First-principles data

Mn3Fe3Sn2 in P-6m2, #187 was studied in DFT (PBEsol), where its cell volume V equals 105.4 Å³ and its number of formula units Z equals 1.

SrLuCuS3 in Cmcm, #63 was studied in MACE-MPA-0 (machine-learned potential), where its volume of the unit cell equals 505.5 Å³, its number of atoms in the cell equals 24 and its volume per atom equals 21.06 Å³.

Ru4PbSi3 in R3, #146 was studied in RPBE, where its volume of the conventional unit cell (hexagonal axes, Z = 3) equals 363.7 Å³.

ZrCuSi in P-6m2 was studied in r2SCAN meta-GGA, where its volume of the unit cell (3 atoms) equals 47.84 Å³.

Rb3TlBi2Se6 in C2/m was studied in r2SCAN+rVV10, where its unit cell volume (Z = 2) equals 748.1 Å³.

Within DFT (PBEsol), MgLa2Y in I-4m2, #119 is found to have a unit cell volume of 244.1 Å³ and a number of atoms in the cell of 8.

Within MACE-MPA-0 (machine-learned potential), TiGe in F-43m, #216 is found to have a cell volume V (8 atoms) of 206.3 Å³.

Within r2SCAN meta-GGA, LiSrYS3 in C2/m is found to have a volume of the unit cell of 542.4 Å³ and a number of formula units Z of 4.

zinc-blende CdSe in F-43m was studied in DFT (PBEsol), where its unit cell volume equals 225.8 Å³ and its number of formula units Z equals 4.

Within GFN1-xTB (tight binding), Al3InP2As2 in Fmm2, #42 is found to have a unit cell volume (32 atoms) of 720.8 Å³.

Within DFT (PBEsol), Li2NiMn3O8 in R3m, #160 is found to have a cell volume V (hexagonal axes, Z = 3) of 399.0 Å³ and a volume per atom of 9.501 Å³.

thenardite (disodium sulfate) in Fddd, #70 was studied in r2SCAN+rVV10, where its unit-cell volume equals 679.8 Å³ and its number of atoms in the cell equals 56.

ThScGe4 in Amm2, #38 was studied in r2SCAN meta-GGA, where its unit cell volume equals 252.4 Å³ and its number of atoms in the cell equals 12.

Within r2SCAN+rVV10, Gd2TeS2 in P-3m1, #164 is found to have a unit cell volume of 134.4 Å³ and a number of formula units Z of 1.

Zn2SiO4 in I-42d was studied in r2SCAN meta-GGA, where its conventional cell volume (28 atoms) equals 318.3 Å³.

Al5Ga in Cmmm, #65 was studied in r2SCAN meta-GGA, where its volume of the unit cell equals 192.8 Å³ and its number of atoms in the cell equals 12.

1T-rhodium ditelluride in P-3m1, #164 was studied in DFT (PBEsol), where its unit-cell volume equals 70.11 Å³ and its number of formula units Z equals 1.

ThPaZr2Sb2 in I4mm, #107 was studied in r2SCAN meta-GGA, where its unit cell volume equals 316.7 Å³ and its number of atoms in the cell equals 12.

Within r2SCAN meta-GGA, NpCuPO in P4/nmm, #129 is found to have a unit cell volume of 118.6 Å³ and a number of atoms in the cell of 8.

Within PET-OMAD-S (machine-learned potential), In3As2Sb in P31m, #157 is found to have a unit-cell volume of 363.4 Å³, a number of atoms in the cell of 12 and a volume per atom of 30.28 Å³.

Re2MoO9 in P-3m1, #164 was studied in DFT (PBEsol), where its unit cell volume equals 161.2 Å³ and its number of formula units Z equals 1.

Ba3YSb2O9 in Immm, #71 was studied in r2SCAN meta-GGA, where its unit cell volume (60 atoms) equals 905.4 Å³.

Within PET-OMAD-S (machine-learned potential), palladium diarsenide in Pa-3, #205 is found to have a unit cell volume of 215.3 Å³ and a number of formula units Z of 4.

Within r2SCAN+rVV10, TaNbSe in P4/nmm is found to have a conventional cell volume of 112.9 Å³ and a number of atoms in the cell of 6.

Within MS-B86bl, HfTaIr4Zn2 in P4/mmm, #123 is found to have a unit cell volume (8 atoms) of 120.0 Å³.

ZrRuCoGa in F-43m, #216 was studied in DFT-LDA, where its conventional cell volume equals 222.1 Å³ and its number of formula units Z equals 4.

SrAg in Cmcm, #63 was studied in DFT (PBE), where its unit cell volume equals 258.0 Å³ and its number of atoms in the cell equals 8.

TaFe4Rh in F-43m, #216 was studied in r2SCAN meta-GGA, where its unit cell volume (Z = 4) equals 310.1 Å³.

Within MEAM (force field), FeCoNi6 in P4/mmm is found to have a cell volume (Z = 1) of 88.91 Å³ and a volume per atom of 11.11 Å³.

pyrochlore cadmium pyroantimonate was studied in DFT (PBE), where its conventional cell volume equals 1141 Å³ and its number of atoms in the cell equals 88.

Within PET-OMat-S (machine-learned potential), Cd2Si2AsSb3 in C2, #5 is found to have a cell volume V of 473.2 Å³ and a number of formula units Z of 2.

Within TM, indium(II) telluride in Fm-3m, #225 is found to have a cell volume V (Z = 4) of 232.9 Å³.